Within r2SCAN meta-GGA, In2B3P2Sb3 (R3m) is found to have a cell volume V (hexagonal axes) of 642.1 Å³ and a number of atoms in the cell of 30.
Li5HfNAs2 (P4/mmm) was studied in GGA-PBEsol, where its conventional cell volume (9 atoms) equals 131.7 Å³.
Within SevenNet-l3i5 (machine-learned potential), FeO (P4_2/mmc) (remark: not the ground state) is found to have a unit cell volume of 50.78 Å³ and a number of atoms in the cell of 4.
Within GGA-PBE, NbC2 (P6/mmm) is found to have a cell volume V of 55.08 Å³ and a number of formula units Z of 1.